[DFT-LDA] C5H13Cl3N2Mn in P21 (remark: doubtful: it includes the strain energy of another functional's geometry): E_f = -0.45 eV/atom
[HSE06 + spin-orbit coupling] tetragonal ordered Mg₀.₂₅Cd₀.₂₅Zn₀.₅Se in I4̄2m, electron transport: maximum power factor per unit relaxation time (PF/τ) at 300 K = 1.6 ×10¹⁰ W/(m K² s), maximum power factor per unit relaxation time (PF/τ) at 600 K = 4.3 ×10¹⁰ W/(m K² s), maximum power factor per unit relaxation time (PF/τ) at 900 K = 7.8 ×10¹⁰ W/(m K² s)
[r²SCAN] tetragonal K₂ScSi₄O₁₀F in I4/m, temperature: 300 K: median heat-carrier speed = 2.1 km/s
[r2SCAN+U] LaVF5 in C2/c: magnetization M = 0.43 μB per atom
[HSE] indium phosphide, interstitial tungsten (Wᵢ) diffusion, q = +1, unpaired electrons: 1 (remark: The search reached its limit of time before it had tried every likely hop, so a lower path is likelier than usual; If the spin changes on the way, to 3 unpaired electrons, the barrier in r2SCAN could be as low as 0.95 eV; If the spin changes on the way, to 3 unpaired electrons, the barrier in HSE06 could be as low as 0.78 eV): migration energy E_m for 3D transport = 1.11 eV
[r2SCAN+rVV10] triclinic C₁₆H₂₈Cl₂Pt in P1̄: convex hull distance ΔE_hull = 69 meV per atom, cohesive energy (E_coh) = 4.37 eV/atom, theoretical density = 2.08 g cm⁻³, energy of formation including the spin-orbit interaction = -0.162 eV/atom
[r²SCAN] triclinic Ti₆Ni₅Pt in P1̄: magnetization M = 0.00 μB per atom
[GGA-PBEsol] rhombohedral In₃BPSb₃ in R3m: lowest Γ-point phonon frequency excluding acoustic modes (imaginary reported as negative) = 29.06 cm⁻¹
[r²SCAN] pyrite-type nickel disulfide in Pa3̄: theoretical density = 4.42 g cm⁻³, decomposition energy ΔE_d (compound minus competing phases) = -52 meV per atom, cohesive energy (E_coh) = 3.95 eV/atom [expt.: density 4.435 g/cm³ (300 K)]
[r²SCAN] ScBeB4 in Pbam: average partial charge on scandium by Bader partitioning = 1.68 e, average partial charge on beryllium by Bader partitioning = 1.63 e, average partial charge on boron by Bader partitioning = -0.83 e
[r2SCAN+rVV10 with HSE06 band edges] BaGeF₆(112̄0) (R3̄m)/MoSe₂(0001) (P6₃/mmc) heterojunction: valence-band edge of BaGeF₆ above that of MoSe₂ = -5.52 eV, conduction-band edge of BaGeF₆ above that of MoSe₂ = 1.64 eV
[r²SCAN] cubic Eu₂FeH₆ in Fm3̄m: convex hull distance ΔE_hull = 0.0 meV per atom, cohesive energy (E_coh) = 3.14 eV/atom, theoretical density = 6.34 g cm⁻³
[r²SCAN] orthorhombic Sc₅Rh₂Al₄ in Pbam: colour parameter L* = 78, CIELAB a* (+ red, − green) = 0.00, CIELAB b* (+ yellow, − blue) = 2, CIE 1976 a,b chroma = 2
[r2SCAN+rVV10] monoclinic C₅H₄AgF₃N₂O₃S in C2/c: m*_DOS (electrons) = 7.0 m_e, effective conduction band density of states (300 K) = 4.7e+20 per cm³, ΔE to next CB = 0.00 eV, hole effective mass = 5.4 m_e, density of states effective mass of holes = 6.9 m_e, valence band effective density of states N_v at 300 K = 4.6e+20 per cm³
[r2SCAN+rVV10] hexagonal LaHCl₂ in P6₃/mmc: in-plane electron effective mass m*_ab = 2.8 m_e, c-axis electron effective mass = 9.2 m_e
[r²SCAN] Ca2PdAu3Zn4 in P-4m2: magnitude of the Pd quadrupole coupling constant = 64.4 MHz, highest ν_NQR(Pd) = 19.3 MHz